Simulation summary

SrAg4Au (F-43m), Mössbauer signal from 197Au nuclei by r2SCAN meta-GGA => quadrupole splitting (Au) 0.00 mm/s
Sr2Au3AlSn4 (P-4m2) by r2SCAN meta-GGA => quadrupole coupling size (Al) 7.04 MHz, highest NQR line (Al) 2.11 MHz